Calculated properties

Calculations on the 99Ru Mössbauer resonance in Mo2NaO8Ru (C2/m) with DFT (r2SCAN) yield a ruthenium isomer shift referenced to metallic ruthenium of -0.53 mm/s, a Mössbauer quadrupole coupling of ruthenium of -1.47 mm/s, a Vzz(Ru) of -19.0 ×10²¹ V/m² and an asymmetry parameter η of the Ru EFG tensor of 0.01.

With DFT (r2SCAN), we obtain for the 99Ru Mössbauer resonance in HfNiRuSc (F-43m) a ruthenium isomer shift referenced to metallic ruthenium of 0.19 mm/s and a Mössbauer quadrupole coupling of ruthenium of 0.00 mm/s.

Calculations on the 99Ru Mössbauer resonance in InRhRuTa (F-43m) with DFT (r2SCAN) yield a ruthenium isomer shift referenced to metallic ruthenium of -0.36 mm/s and a Mössbauer quadrupole coupling of ruthenium of 0.00 mm/s.

With DFT (r2SCAN), we obtain for the 99Ru Mössbauer resonance in AlRu2Y2 (Immm) a ruthenium isomer shift referenced to metallic ruthenium of 0.08 mm/s, a Mössbauer quadrupole coupling of ruthenium of -0.87 mm/s, a Vzz(Ru) of -11.2 ×10²¹ V/m² and an asymmetry parameter η of the Ru EFG tensor of 0.35.

With DFT (r2SCAN), we obtain for the 99Ru Mössbauer resonance in Ge4La3Ru2 (C2/m) a ruthenium isomer shift referenced to metallic ruthenium of -0.40 mm/s, a Mössbauer quadrupole coupling of ruthenium of 0.19 mm/s, a Vzz(Ru) of 2.41 ×10²¹ V/m² and an asymmetry parameter η of the Ru EFG tensor of 0.00.

Calculations on the 99Ru Mössbauer resonance in In6Mg12Ru (R-3) with DFT (r2SCAN) yield a ruthenium isomer shift referenced to metallic ruthenium of -0.71 mm/s, a Mössbauer quadrupole coupling of ruthenium of -0.21 mm/s, a Vzz(Ru) of -2.65 ×10²¹ V/m² and an asymmetry parameter η of the Ru EFG tensor of 0.00.

With DFT (r2SCAN), we obtain for the 99Ru Mössbauer resonance in BaLa2Ru (Pmmn) a ruthenium isomer shift referenced to metallic ruthenium of 0.20 mm/s, a Mössbauer quadrupole coupling of ruthenium of 0.58 mm/s, a Vzz(Ru) of 7.49 ×10²¹ V/m² and an asymmetry parameter η of the Ru EFG tensor of 0.48.

Calculations on the 99Ru Mössbauer resonance in Heusler GaRu2Ta (Fm-3m) with DFT (r2SCAN) yield a ruthenium isomer shift referenced to metallic ruthenium of -0.38 mm/s and a Mössbauer quadrupole coupling of ruthenium of 0.00 mm/s.